DFT results

crystal; space group; theory; result
Cu5AuGe2; I4/mmm, tetragonal; r²SCAN; "electric field gradient (EFG) V_zz at germanium nuclei 3.08 ×10²¹ V/m²; quadrupole asymmetry parameter for germanium 0.41; magnitude of e²qQ/h at the Ge site 14.6 MHz; highest ν_NQR(Ge) 2.40 MHz"
Mg4In2Ga5; P2/m; r²SCAN; elastic tensor component C46 0.3 GPa
Ni2Ir; Cmcm, orthorhombic; r²SCAN; "per-atom electron population of the occupied Ni(3d) states 8.7; Ni 3d-band center vs. E_F (occupied states) -2.24 eV; per-atom electron population of the occupied Ir(5d) states 8.0; Ir 5d-band center vs. E_F (occupied states) -3.57 eV"
Sr4SnI4; C2/m; r2SCAN+rVV10; "electric field gradient (EFG) V_zz at tin nuclei -3.23 ×10²¹ V/m²; quadrupole asymmetry parameter for tin 0.98"